DFT results

At the r2SCAN meta-GGA level, AlZn2 (space group I4/mmm) shows an ε″ (interband, 3 eV) of 9.5 and an ε″ (interband, 5 eV) of 1.5.